{"formula": "YAsS", "sg": "P4/nmm", "xc": "r²SCAN", "ε_1 at 633 nm": -2.3, "imaginary part of the dielectric constant at a wavelength of 633 nm": 4.2}
{"formula": "PtFe4Mo", "sg": "F-43m", "xc": "r²SCAN", "ε_1 at 633 nm": 2.8, "imaginary part of the dielectric constant at a wavelength of 633 nm": 30}
{"formula": "Sr2LaMg", "sg": "P4mm", "xc": "r²SCAN", "ε_1 at 633 nm": -7.0, "imaginary part of the dielectric constant at a wavelength of 633 nm": 11}
{"formula": "Rh3S4", "sg": "Fd-3m", "xc": "r²SCAN", "ε_1 at 633 nm": 7.6, "imaginary part of the dielectric constant at a wavelength of 633 nm": 15}
{"formula": "CaTiPd6", "sg": "P4/mmm", "xc": "r²SCAN", "ε_1 at 633 nm": -8.7, "imaginary part of the dielectric constant at a wavelength of 633 nm": 32}
{"formula": "Ca5Mg3", "sg": "Cmmm", "xc": "r²SCAN", "ε_1 at 633 nm": -8.7, "imaginary part of the dielectric constant at a wavelength of 633 nm": 3.7}
{"formula": "Al3PdLa2", "sg": "R-3m", "xc": "r²SCAN", "ε_1 at 633 nm": -6.6, "imaginary part of the dielectric constant at a wavelength of 633 nm": 24}
{"formula": "YZr2Ga", "sg": "Cmcm", "xc": "r²SCAN", "ε_1 at 633 nm": -4.9, "imaginary part of the dielectric constant at a wavelength of 633 nm": 14}
{"formula": "Ru2VSc", "sg": "P4/mmm", "xc": "r²SCAN", "ε_1 at 633 nm": 9.8, "imaginary part of the dielectric constant at a wavelength of 633 nm": 49}
{"formula": "La4Rh3Pd", "sg": "Pmm2", "xc": "r²SCAN", "ε_1 at 633 nm": 3.2, "imaginary part of the dielectric constant at a wavelength of 633 nm": 25}
{"formula": "Sc5PTe4", "sg": "R-3m", "xc": "r²SCAN", "ε_1 at 633 nm": 4.0, "imaginary part of the dielectric constant at a wavelength of 633 nm": 3.8}
{"formula": "Ca3Au2Zn4", "sg": "C2/m", "xc": "r²SCAN", "ε_1 at 633 nm": -15, "imaginary part of the dielectric constant at a wavelength of 633 nm": 9.3}
{"formula": "Ga2Zr5Sb", "sg": "I4/mcm", "xc": "r²SCAN", "ε_1 at 633 nm": 2.6, "imaginary part of the dielectric constant at a wavelength of 633 nm": 14}
{"formula": "Al2Pt8Ge", "sg": "C2/m", "xc": "r²SCAN", "ε_1 at 633 nm": -5.2, "imaginary part of the dielectric constant at a wavelength of 633 nm": 22}
{"formula": "SnIrRuMn", "sg": "F-43m", "xc": "r²SCAN", "ε_1 at 633 nm": 6.5, "imaginary part of the dielectric constant at a wavelength of 633 nm": 17}
{"formula": "Sn5Ag4Ba2", "sg": "Immm", "xc": "r²SCAN", "ε_1 at 633 nm": -6.6, "imaginary part of the dielectric constant at a wavelength of 633 nm": 18}
{"formula": "ScMgCu2Ga2", "sg": "P-3m1", "xc": "r²SCAN", "ε_1 at 633 nm": -3.8, "imaginary part of the dielectric constant at a wavelength of 633 nm": 15}
{"formula": "Pt2PdHf", "sg": "P4/mmm", "xc": "r²SCAN", "ε_1 at 633 nm": 31, "imaginary part of the dielectric constant at a wavelength of 633 nm": 39}
{"formula": "BiIr4S8", "sg": "C2/m", "xc": "r²SCAN", "ε_1 at 633 nm": 19, "imaginary part of the dielectric constant at a wavelength of 633 nm": 11}
{"formula": "Al11Mg3", "sg": "Immm", "xc": "r²SCAN", "ε_1 at 633 nm": -41, "imaginary part of the dielectric constant at a wavelength of 633 nm": 33}
{"formula": "ReYbSr2O6", "sg": "Fm-3m", "xc": "r²SCAN", "ε_1 at 633 nm": 2.8, "imaginary part of the dielectric constant at a wavelength of 633 nm": 1.2}
{"formula": "InAu3Ca2", "sg": "Fmmm", "xc": "r²SCAN", "ε_1 at 633 nm": -10, "imaginary part of the dielectric constant at a wavelength of 633 nm": 10}
{"formula": "GaFeIr2", "sg": "Fm-3m", "xc": "r²SCAN", "ε_1 at 633 nm": 16, "imaginary part of the dielectric constant at a wavelength of 633 nm": 24}
{"formula": "FeMnCr2", "sg": "Pmmm", "xc": "r²SCAN", "ε_1 at 633 nm": 17, "imaginary part of the dielectric constant at a wavelength of 633 nm": 24}